Task: estimate the r2SCAN result for ZnC4O4·2H2O in C2/c.
Answer: cell volume V 607.8 Å³ and number of formula units Z 4

Q: What does HSE06 give for hexagonal Cu<sub>3</sub>Zn in P6<sub>3</sub>/mmc, no. 194?
A: The unit-cell volume (Z = 2) is 99.60 Å³.

Q: What does r2SCAN give for rock salt SbY in Fm-3m, no. 225?
A: The conventional cell volume (8 atoms) is 239.4 Å³.

Task: estimate the MACE-MPA-0 (machine-learned potential) result for TiRhNi2 in I4/mmm.
Answer: volume of the unit cell 102.8 Å³ and number of formula units Z 2

Task: estimate the PBEsol result for triclinic AgCuSSiTe<sub>3</sub>Zn in P1, no. 1.
Answer: unit-cell volume (8 atoms) 200.2 Å³ and volume per atom 25.02 Å³

Q: What does MACE-MPA-0 (machine-learned potential) give for Mo in P63/mmc?
A: The unit-cell volume is 32.40 Å³ and the number of atoms in the cell is 2.

Task: estimate the r2SCAN result for triclinic Hg<sub>7</sub>O<sub>36</sub>Sr<sub>5</sub>Ti<sub>12</sub> in P-1, no. 2.
Answer: unit cell volume (60 atoms) 696.6 Å³

Task: estimate the PBE+D3 result for tetragonal AgIn<sub>2</sub>LiTe<sub>4</sub> in I-4, no. 82.
Answer: cell volume (Z = 2) 530.1 Å³

Q: What does PBE give for NbRh3 in Pm-3m?
A: The volume of the conventional unit cell (4 atoms) is 59.15 Å³ and the volume per atom is 14.79 Å³.

Q: What does PBEsol give for CuLi in Pm-3m?
A: The volume of the conventional unit cell is 24.17 Å³ and the number of formula units Z is 1.

Task: estimate the r2SCAN+rVV10 result for MnPdSn in F-43m.
Answer: cell volume V (12 atoms) 235.1 Å³

Task: estimate the r2SCAN result for BeAl2SiN4 in I-42m.
Answer: unit cell volume (Z = 2) 150.4 Å³

Q: What does PET-OMAD-S (machine-learned potential) give for monoclinic AlAsIn<sub>5</sub>P<sub>3</sub>Sb<sub>2</sub> in Pm, no. 6?
A: The unit cell volume is 334.0 Å³ and the number of formula units Z is 1.

Task: estimate the r2SCAN result for tetragonal Co<sub>3</sub>Ti<sub>2</sub> in I4/mmm, no. 139.
Answer: cell volume (Z = 2) 128.8 Å³

Q: What does r2SCAN give for Sr2ScO3F in P4/nmm?
A: The volume of the unit cell is 212.1 Å³, the number of formula units Z is 2 and the volume per atom is 15.15 Å³.

Task: estimate the r2SCAN result for RbAuCl3 in C2/m.
Answer: conventional cell volume (Z = 4) 593.3 Å³

Q: What does r2SCAN give for La5P2S3 in I4/mmm?
A: The volume of the conventional unit cell is 529.4 Å³ and the number of formula units Z is 2.

Task: estimate the vdW-DF-cx result for InCo2Sb in P-6m2.
Answer: unit cell volume (Z = 1) 67.85 Å³

Task: estimate the r2SCAN+D3(BJ) result for tetragonal O in P4<sub>2</sub>/mnm, no. 136 (remark: doubtful).
Answer: unit cell volume (4 atoms) 66.73 Å³

Q: What does r2SCAN+D3 give for orthorhombic GdPt in Pnma, no. 62?
A: The unit-cell volume (Z = 4) is 177.5 Å³.

Q: What does PET-MAD-S 1.6+D3(BJ) (machine-learned potential) give for Cd4Mg2S5Te in P3m1?
A: The cell volume is 307.0 Å³ and the number of formula units Z is 1.

Task: estimate the HSE06 result for orthorhombic NbRu<sub>2</sub>Ta<sub>2</sub>W in Cmmm, no. 65.
Answer: volume of the conventional unit cell (Z = 2) 191.2 Å³ and volume per atom 15.94 Å³

Q: What does r2SCAN give for Tm2SiO5 in P21/c?
A: The cell volume V is 385.9 Å³ and the number of atoms in the cell is 32.

Task: estimate the PBEsol result for cubic InPt<sub>2</sub>Sc in Fm-3m, no. 225.
Answer: unit cell volume 275.3 Å³ and number of atoms in the cell 16